First-principles data

r2SCAN+rVV10 predicts that Rb2U2HfTe6 (C2/m, No. 12) has a number of electrons in occupied 4p states per Rb atom of 6.0, an occupied Rb 4p band center relative to the Fermi level of -12.47 eV, a number of electrons in occupied 6d states per U atom of 2.1, a number of electrons in occupied 5f states per U atom of 3.1, an occupied U 5f band center relative to the Fermi level of -0.61 eV and a number of electrons in occupied 5d states per Hf atom of 2.7.